Computed values

Fe3InSnS2 (R-3m, #166) by r²SCAN -> volume 16.9 Å³ per atom
MgAgAu2 (I-4m2, #119) by r²SCAN -> states at the Fermi level 0.27 per eV per atom
largely disordered VY gate on amorphous Al2O3, with 4.5 interfacial O atoms per nm² by r²SCAN (remark: a learned potential made the glass) -> work function of the parted electrode 3.007 eV
Ge4SbTe5 (Immm) by r²SCAN+rVV10 -> states at the Fermi level per eV per atom of its element (Ge 4s) 0.014, states at the Fermi level per eV per atom of its element (Ge 4p) 0.50, states at the Fermi level per eV per atom of its element (Sb 5s) 0.011, states at the Fermi level per eV per atom of its element (Sb 5p) 1.22, states at the Fermi level per eV per atom of its element (Te 5s) 0.046, states at the Fermi level per eV per atom of its element (Te 5p) 0.087
Ca3Ni2Zn2Sb4 (P-3m1, #164) by r²SCAN -> plasma frequency 2.95 eV, rms Fermi velocity 4.44 ×10⁵ m/s, resistivity times mean free path 28.6 ×10⁻¹⁶ Ω m², lowest plasma frequency 0.42 eV, highest plasma frequency 3.60 eV, resistivity times mean free path along best axis 19.3 ×10⁻¹⁶ Ω m²
BaGeTeO6 (P-6c2) by r²SCAN -> quadrupole coupling size (Ge) 4.00 MHz, highest NQR line (Ge) 0.667 MHz, field gradient Vzz (Te) 2.40 ×10²¹ V/m², field gradient's asymmetry (Te) 0.00, field gradient Vzz (O) 10.1 ×10²¹ V/m², field gradient's asymmetry (O) 0.80
YMn6As4 (P-6m2) by r²SCAN -> nearest neighbours (Mn–As) 2.49 Å, nearest neighbours (Y–As) 2.98 Å
IrNb3(PO4)6 (R3, #146) by r²SCAN (remark: signs depend on the cell's orientation) -> piezoelectric stress coefficient (e11) 0.00 C/m², piezoelectric stress coefficient (e14) 0.07 C/m², piezoelectric stress coefficient (e15) 0.13 C/m², piezoelectric stress coefficient (e22) 0.11 C/m², piezoelectric stress coefficient (e31) 0.15 C/m², piezoelectric stress coefficient (e33) 0.01 C/m²
GaN, Ga vacancy adjacent to Ga-site B (VGa–BGa) by HSE06 (remark: B_Ga–v_Ga can rearrange into a lower defect; shallow levels aren't counted) -> lowest stable charge -3 e
Zr6RuAs2 (P-62m, #189) by r²SCAN -> interband ε2 (3 eV) 15, interband ε2 (5 eV) 11
ScAlO3 (R-3c, #167) by MACE-MPA-0+D3(BJ) (machine-learned potential) -> lowest optical phonon at the zone centre (negative if imaginary) -219.3 cm⁻¹
In6TeSeF14 (Cm, #8) by SevenNet-0+D3(BJ) (machine-learned potential) -> volume 22.1 Å³ per atom
CoRh2GeO6 (R3, #146) by r²SCAN+U -> hole mass (in the ab plane) 7.0 m_e, hole mass (along c) 4.0 m_e
antifluorite Na2Te by r²SCAN -> density 2.99 g/cm³, cohesive energy 2.60 eV/atom [experiment: density = 2.9 g/cm³, cohesive energy = 2.52 eV per atom (heats of formation)]
C12H16Cl6N2O3 (P2/c) by r²SCAN+rVV10 -> electrons per atom (filled shells, C 2p) 2.6, band centre from the valence band top (filled shells, C 2p) -4.85 eV, electrons per atom (filled shells, H 1s) 0.5, band centre from the valence band top (filled shells, H 1s) -6.59 eV, electrons per atom (filled shells, O 2p) 5.0, band centre from the valence band top (filled shells, O 2p) -3.87 eV
ordered Sn0.5Ge0.5Se2 (C2/m, #12) by HSE06+D3(BJ) -> volume 23.0 Å³ per atom